Simulation summary

1. orthorhombic Ca3CrN4 (space group Pnma, #62): r2SCAN formation energy per atom -1.11 eV atom⁻¹
2. monoclinic Fr3Fe2Br8 (space group Cm, #8): HSE06 theoretical band-gap energy 0.98 eV
3. trigonal ordered In0.5Al0.5N (space group P3m1, #156): PBEsol on HSE06 bands + SOC mean mobility of electrons over crystal directions at room temperature 835.6 cm²/(V s), μe,ab (300 K) 863.8 cm²/(V s), 300 K electron mobility along the crystallographic c-axis 779.3 cm²/(V s), electron mobility parallel to the applied stress at room temperature 779.3 cm²/(V s), mean electron mobility transverse to the applied stress at room temperature 863.8 cm²/(V s), direction-averaged hole drift mobility at room temperature 32.63 cm²/(V s)
4. cubic BaO(100)/orthorhombic ZnSb(100) interface: r²SCAN+rVV10 work per unit area to separate the interface into two free surfaces 0.420 J/m2, minimum distance across the interface d_min 2.15 angstrom, interface dipole potential -2.08 eV